First-principles data

Crystal, Symmetry, Method, Remark, Result
Ba1 Ir3 Li2, No. 191, DFT (PBE), -, cell volume V (Z = 1) 107.4 Å³; volume per atom 17.90 Å³
Ga1 N4 Zr6, No. 63, DFT (r2SCAN), -, cell volume 630.1 Å³; number of formula units Z 4
Ca4Cu, C2/m, DFT (r2SCAN), -, volume of the unit cell (Z = 4) 714.6 Å³
Fe1 Ir2 La2, No. 15, DFT (r2SCAN), -, volume of the conventional unit cell (Z = 4) 437.2 Å³; volume per atom 21.86 Å³
Hf4 N5 Ti1, No. 139, PET-MAD-S 1.6 (machine-learned potential), -, conventional cell volume 225.9 Å³; number of formula units Z 2
Ga2 Mn1 Nb1, No. 123, DFT (r2SCAN), -, unit cell volume 61.44 Å³; number of formula units Z 1; volume per atom 15.36 Å³
Cu3 Se2, No. 99, DFT (PBEsol), -, unit cell volume (Z = 1) 81.03 Å³
Hf3Te2Se, R32, hybrid DFT (HSE06), -, "unit cell volume (hexagonal axes, Z = 3) 394.6 Å³"
Al2 Ca4 Ga4 O14, No. 8, hybrid DFT (HSE06), -, conventional cell volume (48 atoms) 733.9 Å³
HfZrCr6N8, Fmmm, DFT (r2SCAN), not the ground state, conventional cell volume 632.2 Å³; number of atoms in the cell 64; volume per atom 9.879 Å³
Sc1 Zn1 Zr2, No. 99, DFT (r2SCAN), -, cell volume V (4 atoms) 84.84 Å³
antiperovskite Ti3InC, No. 221, MACE-MPA-0 (machine-learned potential), -, conventional cell volume 75.55 Å³; number of formula units Z 1; volume per atom 15.11 Å³